{"formula": "GdSiTe3", "sg": "No. 148", "xc": "r2SCAN+rVV10", "energy above hull [meV/atom]": 2, "cohesive energy [eV/atom]": 4.19, "density [g/cm³]": 5.62, "formation energy with spin-orbit coupling [eV/atom]": -0.864}
{"formula": "BaCu2Sb2", "sg": "C2/m", "xc": "r2SCAN", "absorption of a small sphere in water (400 to 700 nm) [μm²/μm³]": 16, "absorption of a small sphere in water (700 to 1350 nm) [μm²/μm³]": 5.7}
{"formula": "HfZr3Se12", "sg": "Cm", "case": "+1.5% uniaxial strain along [010]", "xc": "HSE06+D3", "calculated smallest direct gap [eV]": 1.529, "energy relative to the unstrained cell [meV/atom]": 2.055, "uniaxial stress, positive in tension [GPa]": 1.819}
{"formula": "strontium lanthanum fluoride (Sr2LaF8)", "sg": "No. 71", "xc": "r2SCAN", "mean Bader basin volume (Sr) [Å³]": 15.7, "mean Bader basin volume (La) [Å³]": 17.2, "mean Bader basin volume (F) [Å³]": 13.0}
{"formula": "ferroelectric orthorhombic hafnium oxide (210) grown on β-Mo2N(101), which rearranged", "xc": "r2SCAN+rVV10", "remark": "this method missed its lab check", "static permittivity of the film's bulk crystal along the normal": 19.4, "electronic permittivity of the film's bulk crystal along the normal": 4.71}
{"formula": "rhombohedral praseodymium aluminate", "xc": "r2SCAN", "distance to the next valence band [eV]": 0.05}
{"formula": "titanium platinum indium silicide (Ti8Pt8InSi7)", "sg": "No. 216", "xc": "PBEsol", "shear modulus [GPa]": 59, "Young's modulus [GPa]": 158}
{"formula": "Ba3Ir2NbO9", "sg": "P63/mmc", "xc": "r2SCAN shifted to the HSE06 gap", "refractive index at long wavelengths": 2.62, "electronic permittivity": 6.89, "refractive index at 589 nm": 2.65, "birefringence at long wavelengths": 0.482, "birefringence at 589 nm": 0.764, "onset of direct absorption at 1 per μm [eV]": 1.27}
{"formula": "MgO", "sg": "Ibam", "case": "at 600 K", "xc": "r2SCAN", "median speed (heat carriers along the worst direction) [km/s]": 3.3, "median lifetime (heat carriers along the worst direction) [ps]": 11}
{"formula": "Cu2BeGeSe4", "sg": "I-42m", "xc": "r2SCAN", "wavelength (dip in reflectance) [nm]": 420, "reflectance (dip in reflectance) [%]": 24}
{"formula": "BiSF", "sg": "Pnma", "xc": "r2SCAN+rVV10", "rms displacement at 298 K (F, a) [Å]": 0.118, "rms displacement at 298 K (F, b) [Å]": 0.100, "rms displacement at 298 K (F, c) [Å]": 0.128}
{"formula": "intermetallic Ta3W (1 1 0)", "sg": "No. 123", "case": "terminated by 2 Ta over TaW", "xc": "r2SCAN", "work function [eV]": 3.84}
{"formula": "K2SeS3", "sg": "P21/c", "xc": "r2SCAN+rVV10", "energy above hull [meV/atom]": 50, "cohesive energy [eV/atom]": 3.07, "density [g/cm³]": 2.29}
{"formula": "intermetallic Ho5Tl3", "sg": "No. 193", "xc": "r2SCAN", "density [g/cm³]": 10.5}
{"formula": "La2YMg2", "sg": "Cmmm", "xc": "r2SCAN", "mean Bader charge (La) [e]": 0.26, "mean Bader charge (Y) [e]": 0.97, "mean Bader charge (Mg) [e]": -0.75}
{"formula": "intermetallic TaNiGa (1 1 0)", "sg": "No. 216", "case": "terminated by half a plane of TaNiGa over TaNiGa, from the bulk band edges", "xc": "HSE06", "surface ionization energy [eV]": 4.56}